Simulation summary

| compound | space group | functional | surface energy [J/m2] |
|---|---|---|---|
| LaBiAl₂O₆(010) surface | Cmc2₁ | r²SCAN | 1.33 |